First-principles data

## C6H5O7PSSn2 (space group #2)
r2SCAN+rVV10 results
hole density of states mass: 5.2 m_e
effective density of valence states at 300 K: 3e+20 per cm³
distance to the next valence band: 0.09 eV

## MnSnS4 (space group #10)
r2SCAN+rVV10 results
hole density of states mass: 2.4 m_e
effective density of valence states at 300 K: 9.5e+19 per cm³
distance to the next valence band of its spin: 0.15 eV

## PbIn2I2Br2 (space group C2/m)
r2SCAN+rVV10 results
hole density of states mass: 2.4 m_e
effective density of valence states at 300 K: 9.1e+19 per cm³
distance to the next valence band: 0.61 eV

## PrO(NO3) (space group #39)
r2SCAN+rVV10 results
hole density of states mass: 8.4 m_e
effective density of valence states at 300 K: 6.1e+20 per cm³
distance to the next valence band: 0.11 eV

## InUBr6 (space group #12)
r2SCAN+rVV10 results
hole density of states mass: 3.0 m_e
effective density of valence states at 300 K: 1.3e+20 per cm³
distance to the next valence band of its spin: 0.23 eV

## vanadium disulfide (VS2) (space group #42)
r2SCAN+rVV10 results
hole density of states mass: 1.3 m_e
effective density of valence states at 300 K: 3.9e+19 per cm³
distance to the next valence band of its spin: 0.82 eV

## InSb2Se4Br (space group #12)
r2SCAN+rVV10 results
hole density of states mass: 1.2 m_e
effective density of valence states at 300 K: 3.4e+19 per cm³
distance to the next valence band: 0.08 eV

## UGeSe4 (space group #10)
r2SCAN+rVV10 results
hole density of states mass: 4.5 m_e
effective density of valence states at 300 K: 2.4e+20 per cm³
distance to the next valence band: 0.59 eV

## Sr5CaBr12 (space group #12)
r2SCAN+rVV10 results
hole density of states mass: 1.3 m_e
effective density of valence states at 300 K: 3.9e+19 per cm³
distance to the next valence band: 0.37 eV

## FeZrCl6 (space group #15)
r2SCAN+U+rVV10 results
hole density of states mass: 14 m_e
effective density of valence states at 300 K: 1.4e+21 per cm³
distance to the next valence band of its spin: 0.70 eV

## TmSCl (space group #59)
r2SCAN+rVV10 results
hole density of states mass: 3.2 m_e
effective density of valence states at 300 K: 1.5e+20 per cm³
distance to the next valence band: 0.00 eV

## ZrGeTeSe3 (space group #36)
r2SCAN+rVV10 results
hole density of states mass: 0.69 m_e
effective density of valence states at 300 K: 1.4e+19 per cm³
distance to the next valence band: 0.06 eV

## SrCI (space group C2/m)
r2SCAN+rVV10 results
hole density of states mass: 1.5 m_e
effective density of valence states at 300 K: 4.5e+19 per cm³
distance to the next valence band: 0.07 eV

## ZnTi2Sn2O7 (space group #15)
r2SCAN+rVV10 results
hole density of states mass: 2.7 m_e
effective density of valence states at 300 K: 1.1e+20 per cm³
distance to the next valence band: 0.17 eV

## PoCl3F (space group C2/m)
r2SCAN+rVV10 results
hole density of states mass: 7.3 m_e
effective density of valence states at 300 K: 4.9e+20 per cm³
distance to the next valence band: 0.12 eV

## C6H6NO6PZn (space group #11)
r2SCAN+rVV10 results
hole density of states mass: 5.3 m_e
effective density of valence states at 300 K: 3.1e+20 per cm³
distance to the next valence band: 0.00 eV